| Compound | Space group | Functional | net magnetic moment [μB per formula unit] |
|---|---|---|---|
| K2Fe4Cm2O11 | Cmmm | r2SCAN+U | 0.00 |